r2SCAN run on orthorhombic Sn3Pd2La3 (space group Cmcm) (remark: metallic, and in good metals electrons carry most of the heat) finished: ratio of bulk to shear moduli (K/G) = 1.99, longitudinal wave speed c_L = 3.93 km/s, S-wave velocity V_S = 2.16 km/s, mean sound velocity v_m = 2.41 km/s, θ_Debye = 240 K, minimal lattice thermal conductivity (k_min) = 0.51 W/(m·K)
r2SCAN run on hexagonal GaCoLa3S7 (space group P6_3), (10-10) slab, top layer half a plane of Co, then S, S, LaS, LaS, GaS, La, S, S, S, S, La, GaS, LaS, LaS, S, S and 2 Co finished: local magnetic moment of the topmost Co atoms = 2.17 Bohr magnetons
r2SCAN+U run on triclinic MnAg2LiCl6 (space group P1) finished: hole effective mass m_h* at 8° to the [1−10] axis = 1.9 m_0, hole effective mass m_h* at 8° to the [110] axis = 10 m_0, m* of holes at 3° from the normal to (001) = 18 m_0
r2SCAN run on orthorhombic AlMg2Sc (space group Cmcm) finished: ρλ along the worst axis = 23.0 ×10⁻¹⁶ Ω m²
r2SCAN run on CaRhAl4 (space group Pmma) finished: formation energy = -0.64 eV/atom
r2SCAN run on orthorhombic PdCa2F6 (space group Cmce) finished: V_zz at the Ca nucleus = -1.12 ×10²¹ V/m², asymmetry parameter of the electric field gradient at Ca = 0.65, Ca NQCC (absolute value) = 1.11 MHz, frequency of the uppermost Ca NQR line = 0.227 MHz
r2SCAN run on monoclinic SrTiF6·2H2O (space group P2_1/c) finished: vibrational Helmholtz energy A_vib at 50 K = 128 meV atom⁻¹, vibrational Helmholtz energy A_vib at 100 K = 126 meV atom⁻¹, vibrational Helmholtz energy A_vib at 200 K = 115 meV atom⁻¹, vibrational Helmholtz energy A_vib at 298 K = 97 meV atom⁻¹, vibrational Helmholtz energy A_vib at 600 K = 9 meV atom⁻¹, vibrational Helmholtz energy A_vib at 1000 K = -157 meV atom⁻¹
r2SCAN + SOC run on rhombohedral Bi2GeS4 (space group R-3m) (remark: The undoped crystal's own electrons and holes change the coefficient by 10 μV/K or more up to 10¹⁸ per cm³ at 600 K and up to 10¹⁹ at 900 K, and the second set's often at heavier doping and lower temperature too. Those values hang on the gap, and on giving electrons and holes the same relaxation time. r2SCAN usually makes a gap too narrow. HSE06 gives these bands a gap of 0.73 eV) finished: undoped electrical conductivity over relaxation time along the a axis at 300 K = 0.00019 ×10¹⁸ per Ω m s, undoped electrical conductivity over relaxation time along the a axis at 600 K = 0.072 ×10¹⁸ per Ω m s, undoped electrical conductivity over relaxation time along the a axis at 900 K = 0.66 ×10¹⁸ per Ω m s, undoped conductivity σ along lattice vector c divided by scattering time τ at 300 K = 0.00011 ×10¹⁸ per Ω m s, undoped conductivity σ along lattice vector c divided by scattering time τ at 600 K = 0.034 ×10¹⁸ per Ω m s, undoped conductivity σ along lattice vector c divided by scattering time τ at 900 K = 0.26 ×10¹⁸ per Ω m s
r2SCAN run on HfO2 (space group Pbca) finished: Raman shift Δν̃ of the most intense peak = 509 cm-1, percentage of the total Raman spectral area in the strongest line = 15, Raman efficiency (strongest line) = 70 ×10⁻⁹ per cm per sr, total Raman scattering efficiency = 480 ×10⁻⁹ per cm per sr, orientationally averaged clamped-ion permittivity = 4.56 [measured: HfO2 (phase not stated): electronic permittivity = 4 (refractive index squared)]
r2SCAN+U run on orthorhombic TiNaK2F6 (space group Immm) finished: CBM effective mass = 23.00 m_0
r2SCAN run on monoclinic InCo2La6 (space group C2/m) finished: 400–700 nm absorption cross section per volume of a sphere in water in the small-particle limit = 15 μm²/μm³, 700–1350 nm absorption cross section per volume of a sphere in water in the small-particle limit = 4.4 μm²/μm³
r2SCAN+rVV10 run on rhombohedral GdHBrF (space group R-3m) finished: m* of holes parallel to the (001) plane = 2.4 m_0, effective mass of holes in the c direction = 1.4 m_0